Computed values

- Al₄InN₂P₃ (R3m): HSE06 volume of the conventional unit cell (hexagonal axes, 30 atoms) 515.2 Å³
- intermetallic LiRhSc₂ (Fm3̄m): PET-OMAD-S (machine-learned potential) volume of the conventional unit cell 271.1 Å³, number of formula units Z 4
- 1H-AlCaSi (P6̄m2): r2SCAN volume of the conventional unit cell 66.93 Å³, number of atoms in the cell 3, volume per atom 22.31 Å³
- YSc4N5 (C2/m): PBEsol volume of the conventional unit cell (20 atoms) 236.5 Å³
- Sr2CrRuO6 (Fm-3m): r2SCAN+rVV10 volume of the conventional unit cell 464.4 Å³, number of atoms in the cell 40
- intermetallic TiV₃ (Fm3̄m): PBEsol volume of the conventional unit cell 219.8 Å³, number of atoms in the cell 16, volume per atom 13.73 Å³
- Nb3Co3Ge2Si (P-62m): PBEsol volume of the conventional unit cell 121.7 Å³, number of formula units Z 1, volume per atom 13.52 Å³
- Gd₂GeI₂ (P3̄m1): r2SCAN+rVV10 volume of the conventional unit cell (5 atoms) 166.8 Å³
- B1 PbTe: GFN1-xTB (tight binding) volume of the conventional unit cell 241.3 Å³, number of atoms in the cell 8, volume per atom 30.16 Å³
- Cu₂Se₂SnTe₂Zn (Fmm2): PET-MAD-S 1.6 (machine-learned potential) volume of the conventional unit cell 828.8 Å³, number of formula units Z 4, volume per atom 25.90 Å³
- Sn2Sb2Te2S3 (P-3m1): HSE06+D3 volume of the conventional unit cell 231.8 Å³, number of formula units Z 1, volume per atom 25.76 Å³
- intermetallic Al₂Mo (P4/mmm): PET-OMAD-S (machine-learned potential) volume of the conventional unit cell (Z = 1) 56.08 Å³
- intermetallic Ag₁₂Zn₃Sn (P4/mmm): PBEsol volume of the conventional unit cell (16 atoms) 262.7 Å³
- InAl2BP4 (Cm): r2SCAN volume of the conventional unit cell 309.4 Å³, number of formula units Z 2, volume per atom 19.34 Å³
- kagome-staircase Ni₃O₈V₂: HSEsol volume of the conventional unit cell 536.6 Å³, number of atoms in the cell 52
- calcium mercury silicide Ca₂HgSi (Fm3̄m): TPSS volume of the conventional unit cell (Z = 4) 401.9 Å³
- BeCd₃STe₃ (R3m): r2SCAN volume of the conventional unit cell (hexagonal axes, 24 atoms) 706.6 Å³
- PRb₂SbYb₂ (P4mm): r2SCAN+rVV10 volume of the conventional unit cell 212.8 Å³, number of atoms in the cell 6
- silver vanadium selenide Ag₃VSe₄ (Pmn2₁): r2SCAN+rVV10 volume of the conventional unit cell (16 atoms) 395.7 Å³
- CGeSi (P3m1): HSE06 volume of the conventional unit cell (Z = 2) 84.22 Å³, volume per atom 14.04 Å³
- CGeSc₂ (R3m): PBEsol volume of the conventional unit cell (hexagonal axes, 12 atoms) 194.6 Å³
- ordered Hg₀.₅Zn₀.₅Se (P3m1): LDA volume of the conventional unit cell (4 atoms) 99.21 Å³, volume per atom 24.80 Å³
- Cs2TlInF6 (Fm-3m): PBE volume of the conventional unit cell 892.3 Å³, number of atoms in the cell 40, volume per atom 22.31 Å³
- intermetallic YMn₈Ga₄ (I4̄m2): r2SCAN volume of the conventional unit cell (26 atoms) 414.7 Å³